First-principles data

formula & symmetry & system & functional & remark & ω$_{max}$(Γ) [1/cm] \\
\hline
Sr3CrN3 & P63/m & - & r²SCAN & without LO-TO splitting & 847 \\
Sm$_4$Si$_2$O$_7$S$_3$ & #141 & - & r²SCAN & without LO-TO splitting & 1037 \\
Ni7Al & Fm-3m & - & MEAM (force field) & without LO-TO splitting & 406 \\
tetragonal Pt$_2$Si & - & under uniaxial strain of +2% in the [001] direction & HSE06 & without LO-TO splitting & 327 \\
Na$_2$ZnSiSe$_4$ & #82 & - & PBEsol & without LO-TO splitting & 413 \\
V$_5$Pd & #65 & pressure: 4.5 GPa & MEAM (force field) & doubtful: it relaxed to a cell whose proportions differ from the given one's by over 8%; without LO-TO splitting & 302 \\
Cu$_3$C & #182 & - & SG4 & without LO-TO splitting & 640 \\
BaSiF$_6$ & #166 & under uniaxial strain of +3% in the [0001] direction, other dimensions fixed & PET-MAD-S 1.6 (machine-learned potential) & without LO-TO splitting & 695 \\
Ag$_2$PbTiS$_2$Se$_2$ & #5 & - & r²SCAN & without LO-TO splitting & 387 \\
Ca$_2$Pb & #62 & - & r²SCAN & without LO-TO splitting & 209 \\
Ag$_9$Au & #123 & - & GFN1-xTB (tight binding) & without LO-TO splitting & 158 \\
TiTaMo2 & Fm-3m & - & PBEsol & without LO-TO splitting & 270 \\